Simulation summary

r2SCAN+U run on MnO(SO4) (space group P-1) finished: volume per atom = 11.6 Å³ per atom
r2SCAN+rVV10 run on Cs5Nb2S4Cl9 (space group Immm) finished: S NQCC (absolute value) = 31.7 MHz, highest zero-field quadrupole resonance frequency of the S nuclei = 16.0 MHz
DFT (r2SCAN) run on Ba2Au3InGa4 (space group P-4m2) finished: color coordinate L* = 82, CIE 1976 a* coordinate = -1, CIELAB b* (+ yellow, − blue) = 10, CIELAB chroma C* = 10
r2SCAN+rVV10 run on Y3GaS (space group P2_1/m) finished: magnetization M = 0.00 μB per atom